monoclinic K2Co(HPO3)2·2H2O(20-1) slab (C2/m), outermost layer K, subsurface O by r2SCAN+U => local moment on the cobalt atoms nearest the surface 2.63 Bohr magnetons
monoclinic MnNaF4(001) slab (P2_1/c), outermost layer F, subsurface F and NaMn by r2SCAN+U => local moment on the manganese atoms nearest the surface 3.20 Bohr magnetons
monoclinic AgNiC2O6(11-1) slab (C2/c), outermost layer 2 O, subsurface C by r2SCAN+U => local moment on the nickel atoms nearest the surface 1.67 Bohr magnetons, local moment on the silver atoms nearest the surface 0.38 Bohr magnetons
tetragonal CrMo2B2(100) slab (P4/mbm), outermost layer a half-occupied layer of Cr, subsurface B by r2SCAN => local moment on the chromium atoms nearest the surface 3.35 Bohr magnetons
triclinic V2FeAgO7(100) slab (P-1), outermost layer O, subsurface O and AgFe by r2SCAN+U => local moment on the iron atoms nearest the surface 3.78 Bohr magnetons
Gd3MnI3 (P21/m), (10-1) surface, ending in I over I and Gd by r2SCAN+rVV10 => local moment on the gadolinium atoms nearest the surface 7.40 Bohr magnetons, local moment on the manganese atoms nearest the surface 3.43 Bohr magnetons
monoclinic Cr2Ag2GeS6(010) slab (C2/m), outermost layer a half-occupied layer of GeS2, subsurface AgCr by r2SCAN => local moment on the chromium atoms nearest the surface 2.74 Bohr magnetons
tetragonal AuMn2(110) slab (I4/mmm), outermost layer AuMn2, subsurface AuMn2 by r2SCAN => local moment on the manganese atoms nearest the surface 4.15 Bohr magnetons
orthorhombic Sc2MnTeO8(112) slab (Cmmm), outermost layer 4 O, subsurface MnSc2Te by r2SCAN+U => local moment on the manganese atoms nearest the surface 2.43 Bohr magnetons
CuGeO3 (R-3), (10-11) surface, ending in Cu over 2 O by r2SCAN => local moment on the copper atoms nearest the surface 0.53 Bohr magnetons
trigonal RuBiCaO6(2-1-12) slab (P-31c), outermost layer O, subsurface a half-occupied layer of CaO2 and O by r2SCAN => local moment on the ruthenium atoms nearest the surface 0.33 Bohr magnetons
monoclinic chromium(IV) fluoride (CrF4) (C2/c), (310) surface, outermost layer F, subsurface F and 2 F by r2SCAN+U+rVV10 => local moment on the chromium atoms nearest the surface 1.53 Bohr magnetons